Q: What does r²SCAN give for Na2ZnPbSn4 (P1)?
A: The unit-cell volume (16 atoms) is 463.8 Å³ and the volume per atom is 28.99 Å³.

Task: estimate the MACE-MPA-0 (machine-learned potential) result for Cu2PtNiAl4 (Pmmm) (remark: doubtful: it relaxed to a cell whose proportions differ from the given one's by over 8%).
Answer: unit-cell volume 106.3 Å³ and number of formula units Z 1

Task: estimate the r²SCAN result for KLu2F7 (Cmmm).
Answer: unit-cell volume (20 atoms) 321.2 Å³

Task: estimate the EAM (force field) result for CoAg4 (P-1).
Answer: unit-cell volume (5 atoms) 79.60 Å³